Compound	Space group	Method	Result
3R-CaGe2	-	PBEsol	unit-cell volume (hexagonal axes, 9 atoms) 211.9 Å³
Lu5Sn3	P63/mcm, No. 193	PET-OMat (a learned potential that was trained on PBE), at its own relaxed structure and not DFT's	unit-cell volume 424.6 Å³; number of formula units Z 2